First-principles data

- AgCuZnSiTe4 (space group I-4), Li on Zn's site, in the growth that favours it most: r2SCAN+rVV10 with HSE06 band edges formation energy with Fermi level at valence band top (charge 0) 0.28 eV, formation energy with Fermi level at valence band top (charge -1) 0.32 eV
- B7Mg (space group Imma), boron-site vacancy, site 8h at 0 0.08 0.18, in the growth that favours it most: r2SCAN with HSE06 band edges formation energy with Fermi level at valence band top (charge +2) 2.49 eV
- B2Ba4N4O (space group Cmce), nitrogen on the oxygen site, in the growth that favours it most: r2SCAN with HSE06 band edges (remark: further charges may be stable) formation energy with Fermi level at valence band top (charge +1) 0.59 eV, formation energy with Fermi level at valence band top (charge 0) 1.31 eV, formation energy with Fermi level at valence band top (charge -1) 3.10 eV
- AgCu2PS4 (space group Pmn2_1), copper-site vacancy, in the growth that favours it most: r2SCAN with HSE06 band edges formation energy with Fermi level at valence band top (charge 0) 0.40 eV, formation energy with Fermi level at valence band top (charge -1) 0.51 eV
- BiSbTe3 (space group R3m), interstitial Bi, in the growth that favours it most: r2SCAN+rVV10 with HSE06 band edges (remark: further charges may be stable) formation energy with Fermi level at valence band top (charge +1) 1.72 eV, formation energy with Fermi level at valence band top (charge 0) 2.36 eV
- CsPrS2 (space group R-3m), phosphorus dopant on a sulfur site, in the growth that favours it most: r2SCAN+rVV10 with HSE06 band edges (remark: further charges may be stable) formation energy with Fermi level at valence band top (charge +3) -1.03 eV, formation energy with Fermi level at valence band top (charge +2) -0.08 eV, formation energy with Fermi level at valence band top (charge +1) 0.81 eV, formation energy with Fermi level at valence band top (charge 0) 1.58 eV, formation energy with Fermi level at valence band top (charge -1) 2.98 eV
- wurtzite GaN (space group P63mc), Ti on Ga's site, in the growth that favours it most: r2SCAN with HSE06 band edges (remark: further charges may be stable) formation energy with Fermi level at valence band top (charge +1) -1.13 eV, formation energy with Fermi level at valence band top (charge 0) 1.78 eV
- Ba2ZnSi2O7 (space group C2/c), Si on Zn's site, in the growth that favours it most: r2SCAN with HSE06 band edges (remark: further charges may be stable) formation energy with Fermi level at valence band top (charge +2) -5.89 eV, formation energy with Fermi level at valence band top (charge +1) -0.86 eV, formation energy with Fermi level at valence band top (charge 0) 3.46 eV
- rhombohedral GeTe, nitrogen in an interstitial position, in the growth that favours it most: r2SCAN+rVV10 with HSE06 band edges formation energy with Fermi level at valence band top (charge 0) 3.19 eV, formation energy with Fermi level at valence band top (charge -3) 3.75 eV
- B3Ca4LaO10 (space group Cm), boron-site vacancy, site 4b at 0.31 0.2 0.76, in the growth that favours it most: r2SCAN with HSE06 band edges (remark: further charges may be stable) formation energy with Fermi level at valence band top (charge +2) 0.82 eV, formation energy with Fermi level at valence band top (charge +1) 1.45 eV, formation energy with Fermi level at valence band top (charge 0) 3.35 eV, formation energy with Fermi level at valence band top (charge -1) 5.11 eV, formation energy with Fermi level at valence band top (charge -2) 7.92 eV, formation energy with Fermi level at valence band top (charge -3) 10.49 eV
- RhSb2 (space group P2_1/c), rhodium-site vacancy, in the growth that favours it most: r2SCAN with HSE06 band edges (remark: further charges may be stable) formation energy with Fermi level at valence band top (charge 0) 2.53 eV, formation energy with Fermi level at valence band top (charge -1) 2.53 eV, formation energy with Fermi level at valence band top (charge -2) 2.78 eV
- BeHgSe2 (space group I-42d), selenium on the mercury site, in the growth that favours it most: r2SCAN with HSE06 band edges (remark: further charges may be stable) formation energy with Fermi level at valence band top (charge +2) 0.76 eV, formation energy with Fermi level at valence band top (charge +1) 0.87 eV, formation energy with Fermi level at valence band top (charge 0) 1.34 eV, formation energy with Fermi level at valence band top (charge -1) 2.92 eV, formation energy with Fermi level at valence band top (charge -2) 4.45 eV
- BiPSr2Zn (space group P2_1/m), oxygen dopant on a phosphorus site, in the growth that favours it most: r2SCAN+rVV10 with HSE06 band edges formation energy with Fermi level at valence band top (charge +1) 1.23 eV, formation energy with Fermi level at valence band top (charge 0) 1.64 eV, formation energy with Fermi level at valence band top (charge -1) 2.24 eV
- CaH2O7P2 (space group C2/c), calcium self-interstitial, in the growth that favours it most: r2SCAN with HSE06 band edges (remark: further charges may be stable) formation energy with Fermi level at valence band top (charge +2) -3.69 eV, formation energy with Fermi level at valence band top (charge 0) 6.01 eV
- O4Rh2Zn spinel, rhodium-site vacancy, in the growth that favours it most: r2SCAN with HSE06 band edges formation energy with Fermi level at valence band top (charge -3) 7.30 eV
- O6Pb2TiZr (space group P4mm), lead-site vacancy, in the growth that favours it most: r2SCAN with HSE06 band edges (remark: further charges may be stable) formation energy with Fermi level at valence band top (charge 0) 3.60 eV, formation energy with Fermi level at valence band top (charge -2) 3.90 eV
- Rb2S4SrTh (space group P2/m), rubidium on the strontium site, in the growth that favours it most: r2SCAN+rVV10 with HSE06 band edges (remark: further charges may be stable) formation energy with Fermi level at valence band top (charge +1) 1.52 eV, formation energy with Fermi level at valence band top (charge 0) 1.39 eV, formation energy with Fermi level at valence band top (charge -1) 2.20 eV
- monoclinic InSe (space group C2/m), nitrogen dopant on a selenium site, in the growth that favours it most: r2SCAN+rVV10 with HSE06 band edges formation energy with Fermi level at valence band top (charge +2) 3.11 eV, formation energy with Fermi level at valence band top (charge +1) 3.00 eV, formation energy with Fermi level at valence band top (charge 0) 2.85 eV, formation energy with Fermi level at valence band top (charge -1) 3.17 eV
- CdGeN2 (space group I-42d), Ge vacancy, in equilibrium with the phases into which the crystal would decompose: r2SCAN with HSE06 band edges formation energy with Fermi level at valence band top (charge +4) 1.82 eV, formation energy with Fermi level at valence band top (charge +3) 2.37 eV, formation energy with Fermi level at valence band top (charge +2) 2.84 eV, formation energy with Fermi level at valence band top (charge 0) 6.18 eV, formation energy with Fermi level at valence band top (charge -1) 8.43 eV
- B2Mg3O6 (space group Pnnm), samarium dopant on a magnesium site, site 4f at 0 0.5 0.19, in the growth that favours it most: r2SCAN with HSE06 band edges (remark: further charges may be stable) formation energy with Fermi level at valence band top (charge +1) -2.50 eV, formation energy with Fermi level at valence band top (charge 0) 3.39 eV, formation energy with Fermi level at valence band top (charge -1) 8.54 eV
- Mg5Te4Se (space group P3m1), Se vacancy, site 1b at 1/3 2/3 0.02, in the growth that favours it most: r2SCAN+rVV10 with HSE06 band edges formation energy with Fermi level at valence band top (charge +2) -1.61 eV, formation energy with Fermi level at valence band top (charge +1) 0.11 eV, formation energy with Fermi level at valence band top (charge 0) 1.46 eV, formation energy with Fermi level at valence band top (charge -1) 4.30 eV, formation energy with Fermi level at valence band top (charge -2) 7.49 eV
- B2O3-II, sulfur dopant on an oxygen site, site 4a at 0 0.25 0.93, in the growth that favours it most: r2SCAN with HSE06 band edges formation energy with Fermi level at valence band top (charge -4) 33.85 eV
- alpha-F3Ga, cerium dopant on a gallium site, in the growth that favours it most: r2SCAN with HSE06 band edges formation energy with Fermi level at valence band top (charge +1) -3.17 eV, formation energy with Fermi level at valence band top (charge 0) 1.66 eV
- O5PdSe2 (space group C2/c), sulfur dopant on an oxygen site, site 8f at 0.13 0.23 0.13, in equilibrium with the phases into which the crystal would decompose: r2SCAN+rVV10 with HSE06 band edges formation energy with Fermi level at valence band top (charge 0) 3.35 eV